DFT results

Ca₂GeO₄ (100) on hexagonal BN (0001) was studied in r2SCAN+rVV10 with HSE06 band edges, where its valence offset (film less substrate) equals 1.24 eV and its conduction offset (film less substrate) equals 1.18 eV.
Fm-3m BaS(100) on P42/m PdS(001) was studied in r2SCAN+rVV10 with HSE06 band edges, where its valence offset (film less substrate) equals -0.307 eV and its conduction offset (film less substrate) equals 1.88 eV.
Ag₂BaGeS₄ (001) on SnO₂ (100) was studied in r2SCAN+rVV10 with HSE06 band edges, where its valence offset (film less substrate) equals 3.04 eV and its conduction offset (film less substrate) equals 1.81 eV.
AlInAs₂ (112) [zincblende (110)] on InGaP₂ (112) [zincblende (110)], fit 2 was studied in HSE06 (remark: not checked against measurements), where its valence offset (film less substrate) equals 0.29 eV and its conduction offset (film less substrate) equals -0.09 eV.
P63/mmc BN(0001) on P42/mnm GeO2(110) was studied in r2SCAN+rVV10 with HSE06 band edges, where its valence offset (film less substrate) equals 2.72 eV and its conduction offset (film less substrate) equals 4.49 eV.
YOF (0001) on CaCO₃ (0001) was studied in r2SCAN+rVV10 with HSE06 band edges, where its valence offset (film less substrate) equals -0.216 eV and its conduction offset (film less substrate) equals -0.689 eV.
Within r2SCAN+rVV10 with HSE06 band edges, P63mc CdBr2(0001) [4H polytype] on P42/mmc PtS(100), fit 2 is found to have a valence offset (film less substrate) of -3.53 eV and a conduction offset (film less substrate) of -1.21 eV.
TiS₃ (001) on AlAs (110) was studied in r2SCAN+rVV10 with HSE06 band edges, where its valence offset (film less substrate) equals -0.674 eV and its conduction offset (film less substrate) equals -1.57 eV.
BaSrTi₂O₆ (100) [perovskite (110)] on LuNiSb (110) was studied in r2SCAN+rVV10 with HSE06 band edges, where its valence offset (film less substrate) equals -3.31 eV and its conduction offset (film less substrate) equals -0.35 eV.
Pnnm PtO2(100) on R-3m Ba3V2O8(01-12) was studied in r2SCAN+rVV10 with HSE06 band edges, where its valence offset (film less substrate) equals 1.26 eV and its conduction offset (film less substrate) equals -1.96 eV.
Within r2SCAN+rVV10 with HSE06 band edges, Ge₂Sb₂Te₅ (0001) on MoSe₂ (0001) is found to have a valence offset (film less substrate) of 0.54 eV and a conduction offset (film less substrate) of -0.53 eV.
Within r2SCAN+rVV10 with HSE06 band edges, ZrCoBi (110) on SiC (110) (F4̄3m) is found to have a valence offset (film less substrate) of 0.821 eV and a conduction offset (film less substrate) of -0.108 eV.
Within r2SCAN+rVV10 with HSE06 band edges, R3m InGaZnO4(11-20) on I4mm Pb2ZrTiO6(110) [perovskite (100)] is found to have a valence offset (film less substrate) of -0.692 eV.
Within r2SCAN+rVV10 with HSE06 band edges, Li₂CeP₂ (0001) on GaAs (111)B is found to have a valence offset (film less substrate) of -0.982 eV and a conduction offset (film less substrate) of -0.853 eV.
Within r2SCAN+rVV10 with HSE06 band edges, R3m GeTe(11-20) on R-3m KNdTe2(10-11) (remark: 4f levels left out) is found to have a valence offset (film less substrate) of 0.73 eV.
Pmmm KAuO2(001) on I4/mcm KInTe2(110) was studied in r2SCAN+rVV10 with HSE06 band edges, where its valence offset (film less substrate) equals -0.94 eV and its conduction offset (film less substrate) equals 0.35 eV.
Within r2SCAN+rVV10 with HSE06 band edges, SrBi₂O₄ (100) on InAs (110) is found to have a valence offset (film less substrate) of -2.14 eV and a conduction offset (film less substrate) of 1.10 eV.
Within r2SCAN+rVV10 with HSE06 band edges, RuGa₂ (001) on ZnSe (111)A is found to have a valence offset (film less substrate) of 1.25 eV.
Within r2SCAN+rVV10 with HSE06 band edges, P3121 Se(10-10) on Fd-3m Si(100), fit 4 is found to have a valence offset (film less substrate) of 0.448 eV and a conduction offset (film less substrate) of 0.908 eV.
Within r2SCAN+rVV10 with HSE06 band edges, InGaP₂ (001) [zincblende (100)] on NiO (100) is found to have a valence offset (film less substrate) of 1.31 eV and a conduction offset (film less substrate) of -1.53 eV.
Ca₂Sn (100) on SrZrN₂ (101̄4) was studied in r2SCAN+rVV10 with HSE06 band edges, where its valence offset (film less substrate) equals 1.79 eV and its conduction offset (film less substrate) equals 1.02 eV.
Within r2SCAN+rVV10 with HSE06 band edges, SrY₂O₄ (001) on Ca₃BiN (110) is found to have a valence offset (film less substrate) of -4.61 eV and a conduction offset (film less substrate) of -0.02 eV.
Within r2SCAN+rVV10 with HSE06 band edges, Sb₂Se₃ (101) on PbClF (001) is found to have a valence offset (film less substrate) of 1.98 eV.
RhF₃ (101̄4) on Ba₃As₁₄ (010) was studied in r2SCAN+rVV10 with HSE06 band edges, where its valence offset (film less substrate) equals -1.11 eV and its conduction offset (film less substrate) equals 0.33 eV.
BaSrTi₂O₆ (110) [perovskite (100)] on AlGaAs₂ (001) [zincblende (100)] was studied in r2SCAN+rVV10 with HSE06 band edges, where its valence offset (film less substrate) equals -2.46 eV and its conduction offset (film less substrate) equals -0.91 eV.
Within r2SCAN+rVV10 with HSE06 band edges, SrNb₂O₆ (010) on La₂TiO₅ (001) is found to have a valence offset (film less substrate) of -0.76 eV and a conduction offset (film less substrate) of -1.34 eV.
Within r2SCAN+rVV10 with HSE06 band edges, F-43m SiGe(110) on Pm-3m KNiF3(110) is found to have a valence offset (film less substrate) of 4.06 eV and a conduction offset (film less substrate) of -1.18 eV.
Within r2SCAN+rVV10 with HSE06 band edges, BaTe₂ (112) on B (112̄0) is found to have a valence offset (film less substrate) of -0.56 eV and a conduction offset (film less substrate) of -1.54 eV.
Within r2SCAN+rVV10 with HSE06 band edges, SiO₂ (001) (P4₁2₁2) on Ba₂HfS₄ (001) is found to have a valence offset (film less substrate) of -2.56 eV and a conduction offset (film less substrate) of 3.37 eV.
Within r2SCAN+rVV10 with HSE06 band edges, Ga₂AsP (112) [zincblende (110)] on ZrCoBi (110) is found to have a valence offset (film less substrate) of 0.0660 eV and a conduction offset (film less substrate) of 0.530 eV.
Within r2SCAN+rVV10 with HSE06 band edges, P42/mnm SnO2(101) on Cmcm MgTi2O5(001) is found to have a valence offset (film less substrate) of 0.154 eV and a conduction offset (film less substrate) of -1.44 eV.
Within r2SCAN+rVV10 with HSE06 band edges, HfS₂ (0001) on AlNbO₄ (201̄), fit 3 is found to have a valence offset (film less substrate) of -0.0398 eV and a conduction offset (film less substrate) of -3.31 eV.